First-principles data

Crystal, Symmetry, Functional, Energy of cohesion [eV/atom], Total DOS at the Fermi energy [per eV per atom], Unenhanced Sommerfeld coefficient γ [mJ/(mol K²)], ρ [g/cc]
Mn4MoNb5, #123, r²SCAN, 5.05, 0.45, 10.6, 8.79